[PBE] Co3ScC [Pm-3m]: volume of the unit cell = 54.99 Å³, number of atoms in the cell = 5
[r²SCAN] WLiO2 [P-1]: unit cell volume = 148.6 Å³, number of formula units Z = 4, volume per atom = 9.290 Å³
[r²SCAN] Mg2Ca [P63/mmc]: volume of the conventional unit cell = 339.4 Å³, number of formula units Z = 4
[PBEsol] YZr5N6 [C2/m]: unit cell volume (Z = 2) = 290.9 Å³
[PBE] CuNa3I4 [P-43m]: conventional cell volume (8 atoms) = 324.6 Å³
[WC] CsGeFBr2 [P21/m]: unit-cell volume (Z = 2) = 289.4 Å³
[r²SCAN] Ag6BaAs2 [P4/mmm]: unit cell volume = 189.5 Å³, number of formula units Z = 1, volume per atom = 21.06 Å³
[B3LYP] CsGdZnTe3 [Cmcm]: unit cell volume = 968.9 Å³, number of formula units Z = 4
[r²SCAN] Nb5Si2 [C2/m]: unit cell volume = 2095 Å³, number of atoms in the cell = 126
[PET-OMat-S (machine-learned potential)] Al3PAsSb [C222]: unit-cell volume = 591.4 Å³, number of formula units Z = 4
[PBEsol] ZrRu2Si2 [I4/mmm]: cell volume V (10 atoms) = 153.1 Å³
[revPBE+D3] B2 FeTi: unit cell volume (Z = 1) = 24.50 Å³
[r²SCAN] AlIn5Sr6 [Cmmm]: unit cell volume = 790.6 Å³, number of formula units Z = 2
[PBEsol] CuLaS2 [R-3m]: conventional cell volume (hexagonal axes) = 344.5 Å³, number of atoms in the cell = 12
[PBE+D3(BJ)] WPtS4 [C2/m]: volume of the unit cell (12 atoms) = 218.9 Å³, volume per atom = 18.24 Å³
[r²SCAN] MgAg6Zn [P-6m2]: volume of the unit cell = 135.4 Å³, number of formula units Z = 1
[PET-OMat-S (machine-learned potential)] Zn2Pd4TiTa [Cmmm]: unit-cell volume = 242.5 Å³, number of formula units Z = 2
[LDA] ZrS2 [Fd-3m]: conventional cell volume = 1057 Å³, number of formula units Z = 16
[r²SCAN] CrBaTeO6 [C2]: volume of the conventional unit cell = 265.7 Å³, number of formula units Z = 2
[MACE-MPA-0 (machine-learned potential)] AlAgO2 [P3m1]: unit cell volume = 51.35 Å³, number of formula units Z = 1
[r²SCAN] FeCoLi2O4 [P2/m]: volume of the conventional unit cell = 67.84 Å³, number of formula units Z = 1, volume per atom = 8.480 Å³
[MACE-MPA-0 (machine-learned potential)] UCu2Si2 [P4/nmm]: unit cell volume = 157.7 Å³, number of formula units Z = 2, volume per atom = 15.77 Å³
[PET-OMat-S (machine-learned potential)] BaPtAu4 [Cmmm]: cell volume V = 265.3 Å³, number of formula units Z = 2
[r2SCAN+D4] CuSiSe2Cl [Pmn21]: volume of the unit cell (Z = 2) = 231.0 Å³, volume per atom = 23.10 Å³
[r2SCAN+rVV10] CsRb3S2 [P-4m2]: volume of the unit cell (6 atoms) = 238.0 Å³
[PBEsol] Au2Pb5O8 [I4/mmm]: cell volume V = 467.2 Å³, number of atoms in the cell = 30
[revTPSS] bcc Fe [Im-3m]: unit cell volume = 21.90 Å³, number of atoms in the cell = 2
[PBE] Cd4PbSe5 [Imm2]: cell volume (20 atoms) = 635.8 Å³, volume per atom = 31.79 Å³
[PBE] cubic perovskite CaCsF3: cell volume = 97.63 Å³, number of formula units Z = 1
[r²SCAN] TcZnCu2O6 [P1]: volume of the unit cell (Z = 1) = 142.4 Å³
[r2SCAN+rVV10] TcNaKBr6 [P-31c]: unit-cell volume (Z = 2) = 582.3 Å³
[MACE-MPA-0 (machine-learned potential)] Pd5Cu [P-62m]: conventional cell volume = 90.58 Å³, number of atoms in the cell = 6